DFT results

Q: What does GGA-PBEsol give for CuAu-ordered GaAlAs2 in P-4m2 (+1.6% uniaxial strain along [001])?
A: The ⟨ε$_{⊥}$⟩ is -0.501 %.